Computed values

| Crystal | Space group | Functional | Result |
|---|---|---|---|
| rhombohedral potassium niobium selenide (KNbSe3) | R3m | DFT (r2SCAN) | conventional cell volume (hexagonal axes, Z = 3) 415.3 Å³ |
| Y3VO6 | Cmc21 | r2SCAN+U | unit cell volume (Z = 4) 536.0 Å³ |